Simulation summary

r2SCAN predicts that hexagonal Hf<sub>4</sub>InC<sub>2</sub>As (space group #187) has an elastic modulus c<sub>11</sub> of 282 GPa, an elastic modulus c<sub>12</sub> of 78.1 GPa, an elastic modulus c<sub>13</sub> of 94.0 GPa, an elastic modulus c<sub>33</sub> of 279 GPa and an elastic modulus c<sub>44</sub> of 105 GPa.